DFT results

| Compound | Symmetry | Functional | Remark | Result |
|---|---|---|---|---|
| tetragonal SrAl₂PbO₆ | #123 | r2SCAN | - | conventional cell volume 107.2 Å³; number of atoms in the cell 10 |
| orthorhombic La₂Pd₃Au₄ | #69 | r2SCAN | - | unit-cell volume 721.4 Å³; number of atoms in the cell 36 |
| orthorhombic MnFeNi₂ | #47 | PBEsol | not the ground state | unit cell volume 42.49 Å³; number of atoms in the cell 4; volume per atom 10.62 Å³ |
| Mg4Se3S | P-43m | PBEsol | - | cell volume V 201.6 Å³; number of formula units Z 1 |
| orthorhombic Np₂O₂IBr | #74 | rev-vdW-DF2 | - | cell volume (24 atoms) 543.6 Å³ |
| monoclinic V₃NiO₈ | #8 | r2SCAN | - | unit cell volume (24 atoms) 267.5 Å³ |
| SbSBr | Pmc21 | r2SCAN+D4 | - | cell volume V 332.0 Å³; number of atoms in the cell 12 |
| cubic Ta₃SiN₄ | #221 | r2SCAN | - | unit-cell volume (8 atoms) 84.72 Å³ |
| tetragonal Ac₂MgO₄ | #139 | HSE06 | - | conventional cell volume 223.4 Å³; number of formula units Z 2; volume per atom 15.96 Å³ |
| hexagonal Na₃Sr₃P₂Sb | #189 | r2SCAN | - | unit-cell volume (Z = 1) 245.8 Å³ |
| orthorhombic W₅RhIr₆ | #71 | r2SCAN | - | volume of the unit cell 353.5 Å³; number of atoms in the cell 24; volume per atom 14.73 Å³ |
| orthorhombic Rb₃NaH₄Po₄ | #44 | r2SCAN | - | unit-cell volume (24 atoms) 777.0 Å³ |
| MgZn4S3Te2 | Imm2 | r2SCAN | - | unit cell volume (20 atoms) 473.3 Å³ |
| trigonal Zn₃Se₂Te | #156 | r2SCAN | - | unit-cell volume 147.8 Å³; number of formula units Z 1 |
| rhombohedral Ra₂AcSbO₆ | #146 | r2SCANh | - | unit cell volume (hexagonal axes, Z = 3) 552.6 Å³ |
| trigonal MnFe₂Ni₉ | #164 | PBEsol | - | volume of the conventional unit cell (12 atoms) 128.2 Å³ |
| orthorhombic MnUO₄ | #74 | r2SCAN+U | - | conventional cell volume 313.4 Å³; number of atoms in the cell 24 |
| rhombohedral Li₂Si₁₃C₁₃ | #160 | PBEsol | - | volume of the unit cell (hexagonal axes, Z = 3) 898.8 Å³ |
| ZrTiCu2 | Amm2 | PET-OMAD-S (machine-learned potential) | - | volume of the unit cell (8 atoms) 123.3 Å³ |
| rhombohedral Y₂Fe₂Ni₁₅ | #166 | r2SCAN | - | cell volume (hexagonal axes, Z = 3) 706.8 Å³ |
| rhombohedral BaS | #160 | PET-OMat-S (machine-learned potential) | - | volume of the unit cell (hexagonal axes) 402.3 Å³; number of atoms in the cell 12 |
| CrRu3 | Pm-3m | PET-OMat-S (machine-learned potential) | - | unit cell volume 53.50 Å³; number of atoms in the cell 4 |
| KNaCd2Bi2 | Amm2 | r2SCAN | - | volume of the conventional unit cell 403.4 Å³; number of formula units Z 2; volume per atom 33.62 Å³ |
| Sr2RhAl | R3m | LDA | - | unit-cell volume (hexagonal axes, Z = 3) 362.1 Å³ |